Pt2HfS3Se3 (P3m1), selenium-site tellurium (site 2 of 3), 1 out of 12 by rVV10 => substitution energy 0.9 eV
chalcopyrite SnZnAs2, tin-site platinum, 1 out of 8 by DFT-PBEsol (remark: doubtful) => substitution energy 0.9 eV
Sc8GeAs5 (I-4), arsenic-site antimony (site 1 of 2), 1 out of 10 by DFT (LDA) (remark: doubtful: it includes the strain energy of another functional's geometry) => substitution energy 1.0 eV
AlGaIn2Sb4 (P-4m2), gallium-site boron, 1 out of 4 by r2SCAN+D4 => substitution energy 2.1 eV
SnMgYb (P31m), tin-site gallium (next to 3 Mg and 6 Yb), 1 out of 9 by mBEEF => substitution energy 0.9 eV
A15 AlNb3 (Pm-3n), aluminum-site tungsten, 1 out of 8 by r2SCAN+SOC => substitution energy 0.3 eV
SnSi2 (P2/m), Al substituting for Si (site 2 of 4), 1 in 16 by hybrid DFT (HSE06) (remark: doubtful: it includes the strain energy of another functional's geometry) => substitution energy 0.1 eV
SrIr2B2 (Fddd), Al substituting for B, 1 in 12 by PET-OMat-S (machine-learned potential) => substitution energy 0.5 eV